[PBE+U] Mo2VNaO8 (C2/c, No. 15): total magnetic moment per formula unit = 0.00 μB
[DFT-r2SCAN] La4ZrSn3 (I4/mcm): total magnetic moment per formula unit = 2.33 μB
[DFT-r2SCAN] gallium niobate (C2/m, No. 12): total magnetic moment per formula unit = 0.00 μB
[DFT-r2SCAN] Tm3Mg2Al (Cmmm) (remark: 4f moments left out): total magnetic moment per formula unit = 0.00 μB
[r2SCAN+rVV10] KSnON (P3m1): total magnetic moment per formula unit = 0.00 μB
[DFT-r2SCAN] Ga5Mn2Ta (I4/mmm, No. 139): total magnetic moment per formula unit = 6.02 μB
[DFT-HSE06] Al4Co6NiCu (I4/mmm, No. 139) (remark: doubtful: the cell isn't fully relaxed; another spin order may be lower): total magnetic moment per formula unit = 8.12 μB
[DFT-r2SCAN] CeBa6O8 (Fm-3m, No. 225): total magnetic moment per formula unit = 0.00 μB